According to SevenNet-l3i5 (machine-learned potential), SmScSi in I4/mmm (+2.4% biaxial strain in the (100) plane) has an elastic strain energy of 7.503 meV/atom and an average in-plane stress (tensile positive) of 2.042 GPa. According to HSE06 hybrid DFT, Mo_{In}–H_{i} in cubic In2O3 has an association energy (positive if bound) for Mo_{In} (q = +3) + H_{i} (q = +1) ⇌ (Mo_{In}–H_{i}) (q = +4) of -0.84 eV, an association energy (positive if bound) for Mo_{In} (q = +2) + H_{i} (q = +1) ⇌ (Mo_{In}–H_{i}) (q = +3) of -0.58 eV and an association energy (positive if bound) for Mo_{In} (q = +1) + H_{i} (q = +1) ⇌ (Mo_{In}–H_{i}) (q = +2) of -0.26 eV. According to HSE06 + spin-orbit coupling, electrons in Bi2SiO5 in C2/c has a maximum power factor per unit relaxation time (PF/τ) at 300 K of 6.6 ×10¹⁰ W/(m K² s), a maximum power factor per unit relaxation time (PF/τ) at 600 K of 9.1 ×10¹⁰ W/(m K² s) and a maximum power factor per unit relaxation time (PF/τ) at 900 K of 10 ×10¹⁰ W/(m K² s). According to r2SCAN with HSE06 band edges, a Mn_{Zr} center in Ba2 O6 Ti1 Zr1 in Fm-3m (growth conditions most conducive to defect formation) (remark: further charges may be stable) has a defect formation energy ΔHD,q (q = +1, EF = EV) of -0.14 eV, a defect formation energy ΔHD,q (q = -1, EF = EV) of 3.17 eV and a defect formation energy ΔHD,q (q = -2, EF = EV) of 5.51 eV. At the r2SCAN meta-GGA level, Al1 Cr1 Fe1 Ti1 in F-43m shows a distance between the nearest chromium and aluminum atoms of 2.58 Å, a distance between the nearest titanium and chromium atoms of 2.58 Å and a distance between the nearest titanium and iron atoms of 2.58 Å. At the r2SCAN+rVV10 level, Dy1 K1 S2 in R-3m shows an in-plane (ab) hole effective mass of 0.61 m0 and an effective mass of holes in the c direction of 3.6 m0. At the r2SCAN meta-GGA level, Co5 Ru11 in P4/mmm (remark: the magnetic order is undecided) shows a largest atom-resolved magnetic moment of 1.84 Bohr magnetons, a magnetization of 0.09 T, an unsigned degree of spin polarisation at EF of 3 % and a lowest energy among non-FM spin configurations, referenced to FM of -20 meV per magnetic atom. At the DFT (PBEsol) level, CoNi2Si6 in P-3m1 shows a heat of formation of -0.52 eV atom⁻¹.